Na2Ga2GeS6 (Fdd2), neutral Ga vacancy (V_Ga), 44-atom cell, from the pure elements | DFT-LDA (remark: doubtful: it includes the strain energy of another functional's geometry) | energy of formation: 4.2 eV
CuAg2ZnGa (Imm2) | r²SCAN | elastic modulus c44: 50.1 GPa | elastic modulus c55: 8.0 GPa | elastic modulus c66: 30.6 GPa
Pd2US4 (I41/a), (101) surface, ending in S over S and US, from the bulk band edges | r²SCAN | surface ionization energy: 5.9 eV
CaHgI2 (R-3m) | AM05 | ⟨ε∞⟩: 3.727 | long-wavelength refractive index n∞ averaged over polarisation directions: 1.931 | birefringence Δn (ne − no): -0.009